Q: What does r²SCAN+U give for InCrMo2O8 (space group P-3m1, no. 164)?
A: The dE_g/dP is -181 meV/GPa, the theoretical slope of E_g versus the natural logarithm of volume is 6.30 eV, the theoretical hydrostatic deformation potential of the lowest direct gap (dE/d ln V) is 5.97 eV, the normalized volume derivative of the magnetic moment, (V/M)(dM/dV) is 0.05 and the incompressibility K is 34.8 GPa.

Task: estimate the HSE06 + SOC result for the AlSb0.3125P0.6875/AlSb0.5625P0.4375 heterojunction, pseudomorphic on InP(001).
Answer: valence band offset ΔE_v (positive if lower in the second layer) -0.083 eV, theoretical energy gap of the first layer 1.234 eV and theoretical energy gap of the second layer 1.367 eV

Task: estimate the r²SCAN + SOC result for valence-band holes in BiScSe3 (space group P21/m, no. 11) (remark: The undoped crystal's own electrons and holes change the coefficient by 10 μV/K or more up to 10¹⁸ per cm³ at 600 K and up to 10¹⁹ at 900 K, and the second set's often at heavier doping and lower temperature too. Those values hang on the gap, and on giving electrons and holes the same relaxation time. r2SCAN usually makes a gap too narrow. HSE06 gives these bands a gap of 0.84 eV).
Answer: max. power factor/τ (T = 300 K) 5.6 ×10¹⁰ W/(m K² s), max. power factor/τ (T = 600 K) 11 ×10¹⁰ W/(m K² s) and max. power factor/τ (T = 900 K) 18 ×10¹⁰ W/(m K² s)

Q: What does HSE06 + SOC give for valence-band holes in Ag2CdSiSe3S (space group Cm, no. 8)?
A: The thermopower S with 1e+18 carriers/cm³ at 900 K is 710 μV/K, the thermopower S with 1e+19 carriers/cm³ at 900 K is 512 μV/K, the thermopower S with 1e+20 carriers/cm³ at 900 K is 318 μV/K and the thermopower S with 1e+21 carriers/cm³ at 900 K is 144 μV/K.

Task: estimate the r²SCAN result for orthorhombic BaSiO3.
Answer: largest linear electro-optic coefficient 1.35 pm/V, maximum electro-optic figure of merit n³r 6.44 pm/V and largest electro-optic n³r normalised to the permittivity along the field 0.40 pm/V

Task: estimate the GGA-PBEsol result for PtPd5 (space group P-6m2, no. 187).
Answer: bulk resistivity × MFP, basal plane 3.863 10⁻¹⁶ Ω m², bulk resistivity × MFP, c direction 6.606 10⁻¹⁶ Ω m², Hill-averaged Poisson ratio 0.393, isotropic aggregate V_P 4.543 km/s, S-wave velocity of the polycrystalline material 1.910 km/s and Debye temperature Θ_D from the average sound velocity 262.6 K

Q: What does r²SCAN give for Zr5Si3 (space group I4/mcm, no. 140)?
A: The reflectance dip wavelength is 570 nm and the reflectance at the dip is 43 %.

Q: What does r²SCAN give for SrZrSi2O7 (space group C2, no. 5) (T/K = 600)?
A: The median phonon mean free path for heat conduction is 2.7 nm, the thermal-conductivity-weighted median phonon group velocity is 2.9 km/s and the median phonon lifetime (heat-carrying modes) is 0.93 ps.

Task: estimate the HSE06 result for NbNiCuAl (space group F-43m, no. 216).
Answer: wavenumber of the lowest-lying optical phonon at the Brillouin zone centre (negative if imaginary) 139.9 cm⁻¹

Task: estimate the r²SCAN result for RbLiTeO3·2H2O (space group P1, no. 1).
Answer: effective mass m_n* for electrons 13° away from the a axis 0.74 m0, effective electron mass along a direction 13° from [010] 0.90 m0 and electron effective mass along a direction 3° from the reciprocal axis c* 2.5 m0

Task: estimate the HSE06 result for Si2SnGe (space group P-4m2) (3 + 3 superlattice).
Answer: theoretical energy band gap 0.71 eV

Task: estimate the r²SCAN result for amorphous Zr61Si39 (remark: a learned potential made the glass).
Answer: specific electrical resistance at 300 K (Kubo-Greenwood) 214 micro-ohm cm

Q: What does r²SCAN+U give for Ba4CaCu2V4F28 (space group C2, no. 5)?
A: The d_NN(V–F) is 1.76 angstrom, the d_NN(Cu–F) is 1.83 angstrom, the d_NN(Ca–F) is 2.29 angstrom and the d_NN(Ba–F) is 2.58 angstrom.

Task: estimate the HSE06+D3 result for cinnabar-type HgO (remark: doubtful: two programs disagree under rVV10).
Answer: theoretical minimum direct band gap 2.812 eV

Task: estimate the r²SCAN+rVV10 with HSE06 band edges result for MgI2(0001)/Rb2PtS2(001), coincidence cell 3.
Answer: valence band offset ΔE_v (positive if lower in the substrate) -3.45 eV and conduction band offset ΔE_c (positive if lower in the substrate) -1.72 eV

Task: estimate the r²SCAN result for Sc4RhIr2 (space group R-3m, no. 166).
Answer: average Bader volume per Sc atom 11.1 Å³, average Bader volume per Rh atom 21.4 Å³ and average Bader volume per Ir atom 32.1 Å³

Task: estimate the r²SCAN with HSE06 band edges result for a RhO2/Ge(111) Schottky junction (remark: this method failed its lab check).
Answer: electron injection barrier 0.31 eV and hole injection barrier 0.34 eV

Q: What does r²SCAN give for In3PO4 (space group P63)?
A: The shear elastic modulus is 16.3 GPa, the Young's modulus is 37.8 GPa, the ν is 0.16, the crystallographic density D_x is 5.03 g cm⁻³, the incompressibility K is 18.0 GPa and the elastic anisotropy (universal index) is 0.39.

Task: estimate the r²SCAN+rVV10 result for melt-quenched amorphous Hf19.5Al11.5Zr8.8O33.1N27.1 (remark: a learned potential made the glass; this method failed its lab check; its conductivities tend to be low).
Answer: AF thermal conductivity at 300 K 0.810 W/(m K) and thermal diffusivity coefficient at 300 K 0.336 mm²/s

Task: estimate the r²SCAN+rVV10 result for NiMnFeS3 (space group P21/m) (at 300 K).
Answer: frequency at which the normalised accumulated lattice thermal conductivity reaches 50% 38 cm⁻¹ and frequency at which the normalised accumulated lattice thermal conductivity reaches 90% 94 cm⁻¹

Q: What does r²SCAN give for La5Ni2Si3 (space group Cmcm, no. 63)?
A: The crystallographic density D_x is 6.03 g cm⁻³, the formation energy with respect to competing phases is 43 meV atom⁻¹, the cohesive energy (E_coh) is 4.92 eV per atom and the density of states at the Fermi level is 0.69 per eV per atom.

Q: What does r²SCAN give for the PrO (111) surface (space group Fm-3m, no. 225) (Pr termination above O)?
A: The vacuum work function is 3.84 eV.

Q: What does r²SCAN give for Rb3Na2ZnF9 (space group P-3m1, no. 164)?
A: The Curie transition temperature is 97 K, the magnetic transition temperature (MFA) is 193 K, the Weiss constant θ is 82 K and the spin wave (SW) bandwidth W_SW is 681 meV.

Q: What does r²SCAN give for the Ba3Ta4O12 (310) surface (space group Im-3m, no. 229) (BaTa2O2 termination above 4 O)?
A: The vacuum work function is 2.26 eV.

Q: What does LDA+SOC give for CuIr3 (space group Cmmm, no. 65) (+1.2% axial strain in the [100] direction)?
A: The DOS near E_F (about ±0.2 eV) is 1.397 states/eV per atom and the Fermi-surface average of v_F is 2.857 10⁵ m/s.

Q: What does r²SCAN+rVV10 shifted to the HSE06 gap give for C8H5CuN2O2 (space group P21/c, no. 14)?
A: The refractive index in the long-wavelength limit is 2.01, the electronic dielectric constant is 4.04, the optical constant n at 589 nm is 2.18, the birefringence in the long-wavelength limit is 0.460, the birefringence Δn at 589 nm is 0.646 and the energy at which direct absorption first reaches 1 per micrometre is 2.01 eV.

Q: What does r²SCANh give for Mg3MnTe4 (space group P-4m2, no. 115)?
A: The net spin moment is 0.00 μ_B/atom.

Q: What does HSE06 give for NaLiCoBr4 (space group I-4, no. 82)?
A: The theoretical smallest direct band-gap energy E_g,dir is 4.39 eV.

Q: What does r²SCAN give for Cs2RbMgF5 (space group Immm, no. 71)?
A: The n-type DOS effective mass is 0.57 m0, the N_c at 300 K is 1.1e+19 per cm³, the energy of the next conduction band above the lowest one is 0.28 eV, the effective hole mass is 7.2 m0, the hole DOS effective mass is 15 m0 and the N_v at 300 K is 1.4e+21 per cm³.

Task: estimate the r²SCAN result for Ba2AlBiO6 (space group Fm-3m, no. 225).
Answer: formation enthalpy -2.49 eV per atom

Task: estimate the r²SCAN result for La2MgNi4Sb3 (space group P-4m2, no. 115).
Answer: lanthanum 5d density of states at the Fermi energy per eV per lanthanum atom 0.78, lanthanum 4f density of states at the Fermi energy per eV per lanthanum atom 0.097, nickel 3d density of states at the Fermi energy per eV per nickel atom 0.50, antimony 5s density of states at the Fermi energy per eV per antimony atom 0.022 and antimony 5p density of states at the Fermi energy per eV per antimony atom 0.28

Q: What does r²SCAN give for Pd6Al (space group R-3m)?
A: The theoretical energy band gap is 0.00 eV.